Calculated properties

We ran r2SCAN+rVV10 on Rb2MnSiTe4 [I-42m] and found that its magnitude of CQ(Mn) is 18.3 MHz, its frequency of the uppermost Mn NQR line is 5.48 MHz, its zz component of the Si electric-field-gradient tensor in its principal axis system is -0.145 ×10²¹ V/m², its asymmetry parameter of the electric field gradient at Si is 0.00, its zz component of the Te electric-field-gradient tensor in its principal axis system is 46.8 ×10²¹ V/m² and its asymmetry parameter of the electric field gradient at Te is 0.34.

We ran r²SCAN on HfRhCu₄ [F4̄3m] and found that its partial DOS of Hf 5d states at EF per eV and Hf atom is 1.51, its partial DOS of Rh 4d states at EF per eV and Rh atom is 0.55 and its partial DOS of Cu 3d states at EF per eV and Cu atom is 0.24.

We ran r²SCAN on CrIr₅P [P4/mmm] and found that its ε2^inter(3 eV) is 27 and its ε2^inter(5 eV) is 9.1.

We ran r2SCAN+rVV10 on cyanobenzene [Pc] and found that its energy above the convex hull is 366 meV per atom, its cohesive energy per atom is 5.21 eV per atom and its calculated density is 1.31 g/cm³.

When ZnP₂S₆ [C2/c] is calculated with r²SCAN, the mean Zn on-site force constant is 95 N/m, the mean P on-site force constant is 348 N/m and the mean S on-site force constant is 160 N/m.

When B19 MoRh [Pmma] (+3% shear strain between [100] and [001]) is calculated with GGA-PBEsol, the lowest optical phonon frequency at Γ (imaginary shown as negative) is 102.7 cm-1.

When Bi₂Se₂S [Immm] is calculated with r2SCAN with spin–orbit coupling (remark: The undoped crystal's own electrons and holes change the coefficient by 10 μV/K or more up to 10¹⁹ per cm³ at 300 K, up to 10²⁰ at 600 K and up to 10²⁰ at 900 K, and the second set's often at heavier doping and lower temperature too. Those values, of which some even have their sign reversed, hang on the gap, and on giving electrons and holes the same relaxation time. r2SCAN usually makes a gap too narrow. HSE06 gives these bands a gap of 0.10 eV), the relaxation-time-normalized electrical conductivity of the undoped crystal parallel to the c axis at room temperature is 0.18 ×10¹⁸ per Ω m s, the relaxation-time-normalized electrical conductivity of the undoped crystal parallel to the c axis at 600 K is 0.95 ×10¹⁸ per Ω m s and the relaxation-time-normalized electrical conductivity of the undoped crystal parallel to the c axis at 900 K is 2.5 ×10¹⁸ per Ω m s.

When cubic titanium monocarbide is calculated with OFR2, the bulk modulus is 264 GPa. When it is measured, the bulk modulus is 247 GPa (initial value from lattice parameter compression, shock-based marker pressure scale, high-pressure X-ray diffraction).

We ran r2SCAN+rVV10 shifted to the HSE06 gap on PdS₂O₅ [Cmcm] and found that its computed absorption onset relative to the band gap is 1.45 eV, its photon energy at which the direct absorption coefficient reaches 10 μm⁻¹ is 4.10 eV, its coefficient of direct absorption for 589 nm light is 0.00 per μm and its ideal PCE at 0.5 μm absorber thickness (direct transitions only) is 2.5 %.

When a (100) slab of Au₄GaSnSb₂ [I4/mmm] (film 5.6 angstroms in thickness) is calculated with DFT-LDA, the WF is 4.72 eV.

We ran PET-OMAD-S (machine-learned potential) on TaNbCu₃Al₃ [P4mm] (biaxially strained by +3% in the (001) plane, cell otherwise fixed) and found that its ΔE vs. the undeformed cell is 23.77 meV per atom and its mean in-plane normal stress in the tension-positive convention is 8.185 GPa.

We ran r²SCAN on a (101) slab of YAg₂Si₂ [I4/mmm] (terminated by a half layer of Y, with Ag beneath) and found that its isotropic part of the surface stress tensor (positive for tension) is 0.2 N/m.